In2Al5Sb4As3 (R3m, No. 160); r2SCAN; volume 28.2 Å³/atom
Ni3Cu2 (R-3m); r2SCAN; volume 10.8 Å³/atom
IrPdSi2 (Pmc21); PBEsol; volume 14.3 Å³/atom
K2CaP2O6 (C2/m); r2SCAN; volume 14.8 Å³/atom
RbRhF5 (Imma, No. 74); r2SCAN; volume 17.2 Å³/atom
Zn3Al2S5Se (R3, No. 146), -1% equibiaxial strain in (0001); PBEsol; volume 20.5 Å³/atom
ordered AuTe0.5S0.5 (Cmc2_1, No. 36); AM05 (remark: doubtful: it relaxed to a cell whose proportions differ from the given one's by over 8%); volume 23.2 Å³/atom
Y2CuAu3Ga4 (P-4m2); r2SCAN; volume 18.9 Å³/atom